Simulation summary

Sc(Hf) in HfZr3Bi4 (Pmmn, orthorhombic) (1 of 4 replaced) was studied in optB88-vdW, where its D(E) averaged from about 0.4 eV below to about 0.4 eV above E_F equals 0.595 states/eV per atom.
BaMg3TiN4 (Cm) was studied in DFT (r2SCAN), where its electron effective mass m_n* (density of states) equals 4.0 m0, its electron effective density of states (Nc) at 300 K equals 2e+20 cm^-3, its energy difference between the first and second conduction bands equals 0.07 eV, its hole effective mass m_p* equals 1.7 m0, its density of states effective mass of holes equals 2.8 m0 and its N_V (300 K) equals 1.2e+20 cm^-3.
TiO2 (P3_121, trigonal) was studied in DD-r2SCANH, where its DD-r²SCANH E_g(min. direct) − E_g(fundamental) equals 0.00 eV.
Within r2SCAN+rVV10 shifted to the HSE06 gap, C15H8FNO2 (P-1, triclinic) is found to have a photon energy at which the direct absorption coefficient reaches 1 μm⁻¹ of 3.40 eV, a calculated absorption threshold measured from the band-gap energy of 0.20 eV, a photon energy at which the direct absorption coefficient reaches 10 μm⁻¹ of 3.40 eV, a direct-transition absorption coefficient α(589 nm) of 0.00 per μm and an ideal solar cell efficiency for a 0.5 μm thick absorber with direct absorption only of 1.6 %.
Ta4BTe8 (Pbam, orthorhombic) was studied in r2SCAN+rVV10, where its real part of the dielectric function at 633 nm equals 10 and its imaginary relative permittivity (2nk) at 633 nm equals 8.9.
Within r2SCAN+rVV10 with HSE06 band edges, C2/c ZnSiO3(100) on P42/mnm MgH2(101) is found to have a VBM of ZnSiO3 relative to MgH2 of -1.53 eV and a CBM of ZnSiO3 relative to MgH2 of -0.858 eV.
Within DFT (r2SCAN), ThPtSi3 (I4mm, tetragonal) is found to have a formation energy of -0.8 eV/atom.
Within DFT (r2SCAN), Zr2MoAl3 (R-3m) is found to have a R(450 nm) of 51 %, a R(550 nm) of 50 %, a R(633 nm) of 55 % and a R(650 nm) of 56 %.
Within DFT (r2SCAN), K2NiF4-type Rb2MgF4 is found to have a high-frequency edge of the phonon DOS of 510 1/cm, a highest Γ-point LO phonon wavenumber of 510 1/cm, a ⟨ω_ph⟩ of 220 1/cm, a T_D derived from the average phonon frequency of 422 K, a largest phonon band gap of 13 1/cm and an energy of zero-point lattice vibrations of 40.9 meV atom⁻¹.
K2Mg(NH2)4 (P21/c) was studied in hybrid DFT (HSE06), where its calculated min. direct gap equals 3.96 eV and its calculated band gap with SOC equals 3.96 eV.
Within DFT (r2SCAN), Ba2InGa3Ge4 (P-4m2) is found to have a magnitude of the In quadrupole coupling constant of 100 MHz and a max. NQR freq. (In) of 16.7 MHz.
Within DFT (r2SCAN), HfTaB2 (Amm2, orthorhombic) is found to have a 5d-projected local density of states at the Fermi level per eV per hafnium atom of 0.46, a 5d-projected local density of states at the Fermi level per eV per tantalum atom of 0.53 and a 2p-projected local density of states at the Fermi level per eV per boron atom of 0.073.